According to r2SCAN meta-GGA, the (0 0 1) facet of Zr4PtSi4 in Amm2, #38 has a surface energy of 2.1 J/m^2.
At the r2SCAN+rVV10 level, the (001) surface of MnTiS4 in P2/m (ending in 2 S over MnTi) shows a surface energy of 0.2 J/m^2.
At the r2SCAN meta-GGA level, the (1 1 0) facet of Fe3Pt7 in C2/m, #12 shows a surface energy of 2.0 J/m^2.
At the DFT (PBEsol) level, the (11-20) surface of TaSn2 in P6222 (8.9 Å film) shows a surface energy of 1.3 J/m^2.
At the r2SCAN meta-GGA level, the (1 1 2) facet of TiTaPt4Zn2 in P4/mmm, #123 shows a surface energy of 1.6 J/m^2.
At the r2SCAN meta-GGA level, the (10-11) surface of LaHg2 in P6/mmm shows a surface energy of 0.7 J/m^2.
At the r2SCAN+rVV10 level, the (10-17) facet of ordered BaSe0.5S0.5 in R-3m, #166 (terminated by half a layer of S, with Ba beneath) shows a surface energy of 0.7 J/m^2.
At the r2SCAN meta-GGA level, the (0 1 3) facet of Sc2TeS2 in Fddd, #70 shows a surface energy of 0.4 J/m^2.
At the r2SCAN+U level, the (001) surface of Dy2Co(SO4)2(TeO3)2 in P-1 (ending in half a plane of Co over O) shows a surface energy of 0.6 J/m^2.
At the r2SCAN+rVV10 level, the (1 1 -1) facet of Cu3In3Ga2P2S6 in Cm, #8 shows a surface energy of 0.7 J/m^2.
According to r2SCAN+rVV10, the (10-13) facet of InSiS3 in P-31m, #162 (S-terminated, with S, half a layer of Si, S, In, S and S beneath) has a surface energy of 0.3 J/m^2.
At the r2SCAN meta-GGA level, the (102) surface of Hg3Be4Te7 in C2 shows a surface energy of 0.3 J/m^2.
At the r2SCAN meta-GGA level, the (11-20) facet of MgHf2C in R3m, #160 (slab thickness = 6.5 Å) shows a surface energy of 2.0 J/m^2.
According to r2SCAN meta-GGA, the (0 0 1) facet of Au2InSn in Pmmn, #59 (Sn-terminated, with 2 Au beneath) has a surface energy of 0.7 J/m^2.
According to SevenNet-l3i5 (machine-learned potential), the (1 1 0) facet of Sr2AgZn in P4/mmm, #123 (slab thickness = 10.9 Å) has a surface energy of 0.3 J/m^2.
At the HSE06 hybrid DFT level, the (110) surface of MgHgTe2 in I-42d (6.8 Å film) shows a surface energy of 0.3 J/m^2.